DFT results

compound, space group, case, theory, remark, result, measured
Au4 Ce1 Si2, Cmmm, -, DFT-r2SCAN, -, E_hull 0.0 meV atom⁻¹; E_coh 4.36 eV per atom; DOS at the Fermi level 0.34 per eV per atom; unenhanced Sommerfeld coefficient γ 5.67 mJ/(mol K²); volumetric mass density 12.41 g/cm3; E_form (SOC) -0.516 eV per atom, -
Co1 U1, I2₁3, -, "r2SCAN, quasi-harmonic to first order, at constant pressure, with the electrons' part, if any", -, r2SCAN-calculated heat capacity Cp at 300 K 50.2 J/(mol K), -
Ca3 Ga1 P3, Cmce, -, DFT-r2SCAN, -, phonon entropy at 50 K 15.4 J/(mol K); phonon entropy at 100 K 60.9 J/(mol K); phonon entropy at 200 K 147.0 J/(mol K); phonon entropy at 298 K 208.6 J/(mol K); phonon entropy at 600 K 324.8 J/(mol K); phonon entropy at 1000 K 413.0 J/(mol K), -
Pd2 Pt1 Ta1, P4/mmm, -, PBEsol+DMFT, -, Sommerfeld constant 14.696 mJ/(mol K²), -
Co2TiGe, Fm-3m, -, DFT-r2SCAN, -, phonon entropy at 50 K 4.0 J/(mol K); phonon entropy at 100 K 24.8 J/(mol K); phonon entropy at 200 K 71.6 J/(mol K); phonon entropy at 298 K 106.4 J/(mol K); phonon entropy at 600 K 172.8 J/(mol K); phonon entropy at 1000 K 222.8 J/(mol K), -
TaZn2, P63/mmc, -, DFT-r2SCAN, -, Cp(300 K) 72.9 J/(mol K); mass-specific heat capacity at 300 K 0.234 J/g·K; molar electronic heat capacity Ce 0.9 J/(mol K), -
amorphous In77Sn17Ga6 oxide, -, -, r2SCAN+rVV10, a learned potential made the glass, phonon contribution to the entropy at 300 K 2.63 k_B per atom; zero-point energy 62.2 meV atom⁻¹, -
Ba3 Mg1 O9 Pt2, P3̄m1, -, DFT-r2SCAN, -, E_hull 51 meV atom⁻¹; E_coh 4.92 eV per atom; DOS at the Fermi level 0.45 per eV per atom; unenhanced Sommerfeld coefficient γ 15.8 mJ/(mol K²); volumetric mass density 8.09 g/cm3; E_form (SOC) -1.965 eV per atom, -
Ge2 Si2 Ti1 Zr1, C2/m, -, PBEsol+DMFT, -, Sommerfeld constant 8.766 mJ/(mol K²), -
MgBe2P2, P-3m1, -, DFT-PBEsol, -, lowest zone-center optical phonon frequency (negative if imaginary) 161.8 cm-1; average linear thermal expansion coefficient at 300 K 10.61 ppm/K; linear thermal expansion coefficient perpendicular to the c axis at 300 K 9.191 ppm/K; c-axis coefficient of thermal expansion (CTE) at 300 K 13.45 ppm/K; average Grüneisen parameter at 300 K 1.259; constant-pressure heat capacity at 300 K 100.80 J/(mol K), -
Au2 Li1 O4 Pd1, C2/m, -, DFT-r2SCAN, -, E_hull 25 meV atom⁻¹; E_coh 3.67 eV per atom; DOS at the Fermi level 0.41 per eV per atom; unenhanced Sommerfeld coefficient γ 7.68 mJ/(mol K²); volumetric mass density 10.05 g/cm3; E_form (SOC) -0.701 eV per atom, -
Cr1 F7 Mg1 Sr1, P2₁/c, -, "harmonic phonons (r2SCAN+U, with PBEsol+U's Born charges)", -, "ω_upper/ω_lower of the lowest-lying phonon gap (r2SCAN+U, 1 if none) 1.02; zero-point energy (r2SCAN+U) 55.6 meV atom⁻¹; r2SCAN+U vibrational entropy S_vib at 298 K 226 J/(mol K); harmonic lattice specific heat at T = 298 K at the r²SCAN+U level 205 J/(mol K)", -
Pt1 Ru1, P4/mmm, -, PBEsol+DMFT, -, Sommerfeld constant 7.636 mJ/(mol K²), -
thallium gallium ditelluride (TlGaTe₂), I4/mcm, -, r2SCAN+rVV10, -, molar heat capacity at constant volume at 50 K 58.8 J/(mol K); molar heat capacity at constant volume at 100 K 82.4 J/(mol K); molar heat capacity at constant volume at 200 K 94.4 J/(mol K); molar heat capacity at constant volume at 298 K 97.2 J/(mol K); molar heat capacity at constant volume at 600 K 99.2 J/(mol K); molar heat capacity at constant volume at 1000 K 99.6 J/(mol K), -
B1 Se4 Y5, I4/m, -, DFT-r2SCAN, -, E_hull 15 meV atom⁻¹; E_coh 5.47 eV per atom; DOS at the Fermi level 0.30 per eV per atom; unenhanced Sommerfeld coefficient γ 7.2 mJ/(mol K²); volumetric mass density 5.50 g/cm3, -
Au1 Cu1 Sc2, Fm3̄m, -, DFT-r2SCAN, -, E_hull 7 meV atom⁻¹; E_coh 4.41 eV per atom; DOS at the Fermi level 0.58 per eV per atom; unenhanced Sommerfeld coefficient γ 5.44 mJ/(mol K²); volumetric mass density 7.97 g/cm3; E_form (SOC) -0.595 eV per atom, -
Bi1 La2 Pt4 Sb3, P4̄m2, -, DFT-r2SCAN, -, E_hull 50 meV atom⁻¹; E_coh 4.96 eV per atom; DOS at the Fermi level 0.35 per eV per atom; unenhanced Sommerfeld coefficient γ 8.2 mJ/(mol K²); volumetric mass density 11.52 g/cm3; E_form (SOC) -0.869 eV per atom, -
MoAlSb, I4mm, -, PBEsol+DMFT, -, Sommerfeld constant 0.948 mJ/(mol K²), -
In2 Pt9 Rh1, P4/mmm, -, DFT-r2SCAN, -, E_hull 16 meV atom⁻¹; E_coh 5.40 eV per atom; DOS at the Fermi level 0.89 per eV per atom; unenhanced Sommerfeld coefficient γ 25.1 mJ/(mol K²); volumetric mass density 18.3 g/cm3; E_form (SOC) -0.260 eV per atom, -
MgScMoO4, Imma, -, r2SCAN+U, -, phonon entropy at 50 K 4.2 J/(mol K); phonon entropy at 100 K 20.3 J/(mol K); phonon entropy at 200 K 67.9 J/(mol K); phonon entropy at 298 K 114.1 J/(mol K); phonon entropy at 600 K 219.1 J/(mol K); phonon entropy at 1000 K 303.8 J/(mol K), -
Lu1 Rb1 Se2, R3̄m, -, DFT-PBEsol, -, entropy at 298.15 K 170.80 J/(mol K), -
Bi2 Pd8 Sn1, C2/m, -, DFT-r2SCAN, -, E_hull 30 meV atom⁻¹; E_coh 4.01 eV per atom; DOS at the Fermi level 0.40 per eV per atom; unenhanced Sommerfeld coefficient γ 10.4 mJ/(mol K²); volumetric mass density 12.04 g/cm3; E_form (SOC) -0.278 eV per atom, -
B4 Mo1 Ni2, Immm, -, DFT-r2SCAN, -, E_hull 49 meV atom⁻¹; E_coh 5.96 eV per atom; DOS at the Fermi level 0.41 per eV per atom; unenhanced Sommerfeld coefficient γ 6.79 mJ/(mol K²); volumetric mass density 7.31 g/cm3, -
Al1 Cu1 La2, P2₁/m, -, DFT-r2SCAN, -, E_hull 27 meV atom⁻¹; E_coh 4.12 eV per atom; DOS at the Fermi level 0.52 per eV per atom; unenhanced Sommerfeld coefficient γ 4.88 mJ/(mol K²); volumetric mass density 5.68 g/cm3, -
Nd2ReC2, Pnma, -, DFT-r2SCAN, 4f levels left out, E_hull 0.0 meV atom⁻¹; DOS at the Fermi level 0.38 per eV per atom; unenhanced Sommerfeld coefficient γ 4.50 mJ/(mol K²); volumetric mass density 9.03 g/cm3; E_form (SOC) -0.388 eV per atom, -
CaFe2O4-type strontium scandate (SrSc2O4), -, -, DFT-r2SCAN, -, phonon entropy at 50 K 4.9 J/(mol K); phonon entropy at 100 K 24.5 J/(mol K); phonon entropy at 200 K 79.8 J/(mol K); phonon entropy at 298 K 130.2 J/(mol K); phonon entropy at 600 K 238.0 J/(mol K); phonon entropy at 1000 K 323.4 J/(mol K), -
CoSi, P21/c, "double counting: fixed, bands: r2scan, kelvin: 600", r2SCAN+DMFT at 600 K with a fixed double counting, -, "proportion of states on the magnetic ions at the poorer edge of the DMFT band gap, defined as 0 if the gap is absent or set by a broad band 0.00 %; electronic heat capacity coefficient by DMFT 0.6 mJ/(mol K²)", "CoSi (B20, P213): Sommerfeld coefficient 1.1 mJ/(mol K²)"
Al1 C2 Hf1, P4/mmm, -, DFT-PBEsol, -, lowest zone-center optical phonon frequency (negative if imaginary) 161.6 cm-1; average linear thermal expansion coefficient at 300 K 9.139 ppm/K; linear thermal expansion coefficient perpendicular to the c axis at 300 K 8.405 ppm/K; c-axis coefficient of thermal expansion (CTE) at 300 K 10.61 ppm/K; average Grüneisen parameter at 300 K 1.958; constant-pressure heat capacity at 300 K 81.52 J/(mol K), -
Rh3 Ru5, Pmm2, -, DFT-r2SCAN, -, E_hull 11 meV atom⁻¹; E_coh 5.97 eV per atom; DOS at the Fermi level 0.93 per eV per atom; unenhanced Sommerfeld coefficient γ 17.44 mJ/(mol K²); volumetric mass density 12.45 g/cm3, -
Mn1 O7 P2 Zn1, P2₁/c, -, r2SCAN+U, -, molar heat capacity at constant volume at 50 K 28 J/(mol K); molar heat capacity at constant volume at 100 K 77 J/(mol K); molar heat capacity at constant volume at 200 K 143 J/(mol K); molar heat capacity at constant volume at 298 K 182 J/(mol K); molar heat capacity at constant volume at 600 K 238 J/(mol K); molar heat capacity at constant volume at 1000 K 260 J/(mol K), -
Ag1 Ti1, P6̄m2, superlattice period 1 + 1, PBEsol+DMFT, -, Sommerfeld constant 8.574 mJ/(mol K²), -
Al1 La1 Si1 Y1, Amm2, -, DFT-r2SCAN, -, E_hull 32 meV atom⁻¹; E_coh 4.75 eV per atom; DOS at the Fermi level 0.51 per eV per atom; unenhanced Sommerfeld coefficient γ 4.84 mJ/(mol K²); volumetric mass density 4.58 g/cm3, -